| Crystal | Space group | Method | Result |
|---|---|---|---|
| Na4BrCl3 | Pm-3m | r²SCAN | closest Na–Br contact distance 2.85 Å; closest Na–Cl contact distance 2.85 Å |
| ZnCdGeSe4 | I-4 | HSE | calculated band gap 1.9 eV |